Simulation summary

When Y4Sc5Zr2Rh9B16 (P6/mmm) (temperature: 1600) is calculated with PET-MAD, the CTE anisotropy Δα (max − min over a, b and c) between 300 K and 1600 K, from MD using a universal MLIP is 0.7 ppm/K.